{"compound": "Na2NpSbTe4", "space_group": "P2/m", "method": "r2SCAN+rVV10", "formation energy relative to the convex hull [meV per atom]": 9, "atomisation energy per atom [eV atom⁻¹]": 3.42, "mass per unit volume [g/cm3]": 5.94, "E_form (SOC) [eV atom⁻¹]": -0.870}
{"compound": "Ba3STe2", "space_group": "I4/mmm", "method": "DFT-LDA", "remark": "doubtful", "effective mass of electrons [m_0]": 0.32}
{"compound": "Mo3Ru2N", "space_group": "P4132", "method": "r²SCAN", "unscreened intraband plasma energy [eV]": 2.26, "lowest plasmon excitation energy [eV]": 11.89, "localised surface plasmon Q factor (−ε1/ε2) for 633 nm light": 0.10, "percentage of solar radiation absorbed by an opaque slab [%]": 31, "visible light transmittance of a 10 nm film [%]": 10, "interband ε2 averaged over 800–2500 nm": 83}
{"compound": "Zr2W3Al", "space_group": "R-3m", "method": "HSE", "computed band gap Eg [eV]": 0.00}